InRb2Se4Tl (space group I-4, no. 82) | r²SCAN+rVV10 | basal-plane hole effective mass: 1.1 m_e | m_h* along c: 0.38 m_e
Br2Cl3Mo (space group P-1, no. 2) | r²SCAN+U+rVV10 | hole mass 15° off the c-axis: 2.0 m_e | hole effective mass at 14° from the normal to the bc plane: 3.1 m_e | m_h* (10° from b): 7.0 m_e
Na3S6Tb2Tm (space group C2/m, no. 12) | DFT-r2SCAN | a-axis hole mass m_h,a: 0.79 m_e | effective mass of holes in the b direction: 0.79 m_e | effective hole mass along the ab-plane normal: 2.7 m_e
AgCuF3 (space group P6_3/mmc, no. 194) | DFT-r2SCAN | basal-plane hole effective mass: 8.9 m_e | m_h* along c: 5.8 m_e
Br4CsCuSr (space group P2_1/m, no. 11) | r²SCAN+rVV10 | effective mass of holes in the b direction: 1.3 m_e | hole eff. mass (5° from a): 13 m_e | effective hole mass along a direction tilted 5° from the normal to the a–b plane: 46 m_e
Br4F2K2Mo (space group Fmmm, no. 69) | r²SCAN+U+rVV10 | a-axis hole mass m_h,a: 5.1 m_e | effective mass of holes in the b direction: 41 m_e | m_h* along c: 48 m_e
AgAlO2 (space group P63/mmc) | DFT-r2SCAN | basal-plane hole effective mass: 2.6 m_e | m_h* along c: 2.6 m_e
Br4InNaTl2 (space group P2/m, no. 10) | r²SCAN+rVV10 | hole effective mass at 12° from the normal to the bc plane: 0.31 m_e | effective mass of holes in the b direction: 0.35 m_e | hole mass 12° off the c-axis: 0.36 m_e
F5RaRh (space group Immm, no. 71) | DFT-r2SCAN | a-axis hole mass m_h,a: 6.2 m_e | effective mass of holes in the b direction: 14 m_e | m_h* along c: 20 m_e
Ga3Cm(BO3)4 (space group R32, no. 155) | DFT-r2SCAN | basal-plane hole effective mass: 4.1 m_e | m_h* along c: 13 m_e
C8H14O12Sr2 (space group P2_1/c, no. 14) | r²SCAN+rVV10 | effective mass of holes in the b direction: 8.8 m_e | effective hole mass along a direction tilted 7° from the normal to the a–b plane: 11 m_e | hole eff. mass (7° from a): 24 m_e
C15H8ClNO2 (space group P-1, no. 2) | r²SCAN+rVV10 | hole effective mass m_h* at 23° to the [01−1] axis: 5.8 m_e | hole effective mass m_h* at 10° to the [011] axis: 7.8 m_e | hole eff. mass (6° from a): 18 m_e
CuF6HgRb2 (space group I4/mmm, no. 139) | DFT-r2SCAN | basal-plane hole effective mass: 3.3 m_e | m_h* along c: 2.0 m_e
double perovskite La2NaO6Ta | DFT-r2SCAN | effective mass of holes in the b direction: 3.2 m_e | hole mass 7° off the c-axis: 5.1 m_e | hole effective mass at 7° from the normal to the bc plane: 7.5 m_e
BrCl2LiMg (space group P2_1/m, no. 11) | r²SCAN+rVV10 | a-axis hole mass m_h,a: 1.6 m_e | effective mass of holes in the b direction: 2.5 m_e | effective hole mass along the ab-plane normal: 15 m_e
ErH2O4Y (space group Pm, no. 6) | DFT-r2SCAN | a-axis hole mass m_h,a: 0.90 m_e | effective mass of holes in the b direction: 1.4 m_e | effective hole mass along the ab-plane normal: 17 m_e
N2STe2Y4 (space group C2/m, no. 12) | DFT-r2SCAN | effective mass of holes in the b direction: 0.16 m_e | effective hole mass along a direction tilted 16° from the normal to the a–b plane: 1.1 m_e | hole eff. mass (16° from a): 1.6 m_e
CaCuLaS2Te (space group Cmcm, no. 63) | r²SCAN+rVV10 | a-axis hole mass m_h,a: 0.23 m_e | m_h* along c: 2.1 m_e | effective mass of holes in the b direction: 4.7 m_e
Rb5Fe3O6 (space group I-42d) | r²SCAN+U | basal-plane hole effective mass: 14 m_e | m_h* along c: 5.8 m_e
CrF6KNa2 (space group P2_1/c, no. 14) | r²SCAN+U | hole eff. mass (3° from a): 19 m_e
AgCl6Cu (space group P-1, no. 2) | r²SCAN+rVV10 | m_h* (2° from b): 1.1 m_e | hole effective mass m_h* at 14° to the [10−1] axis: 20 m_e
V2O2IBr (space group Pmm2) | r²SCAN+U+rVV10 | effective mass of holes in the b direction: 0.36 m_e | a-axis hole mass m_h,a: 0.93 m_e
K2O4Rb2Rh (space group C2/m, no. 12) | DFT-r2SCAN | hole effective mass at 6° from the normal to the bc plane: 20 m_e | effective mass of holes in the b direction: 30 m_e
H4LiNa2Rh (space group Cmcm, no. 63) | DFT-r2SCAN | a-axis hole mass m_h,a: 0.26 m_e | effective mass of holes in the b direction: 22 m_e | m_h* along c: 23 m_e